DFT results

## FOY (No. 14)
r2SCAN results
specific heat (300 K): 0.505 J g⁻¹ K⁻¹